Simulation summary

## Ag3Sn3Ge2Sb6 [I-43m]
HSEsol results
total spin moment: 0.00 μB per formula unit

## VCrPt6 [P-6m2]
GGA-PBEsol results
remark: doubtful: two programs disagree under PBEsol
magnetic moment: 3.17 μB/formula unit

## Ti<sub>3</sub>MoN<sub>4</sub> [Pm-3m]
r²SCAN results
net magnetic moment per formula unit: 0.00 μB

## Ni4SnGe [Pmn21]
r²SCAN results
net moment per formula unit: 0.00 μB

## Fe<sub>7</sub>Al<sub>2</sub> [P-3m1]
GGA-PBEsol results
net magnetic moment per formula unit: 13.97 μB

## Ag<sub>16</sub>Cd<sub>7</sub>PdGe<sub>8</sub>Te<sub>8</sub>Se<sub>24</sub> [Cm]
r²SCAN+rVV10 results
magnetic moment per formula unit: 0.00 μB

## NiFeAl2S5 [Pnma]
r²SCAN+rVV10 results
magnetic moment: 0.00 μB/formula unit

## KMn<sub>2</sub>F<sub>6</sub> [C2]
r²SCAN results
remark: the magnetic order is undecided
net moment: 9.0 μB per formula unit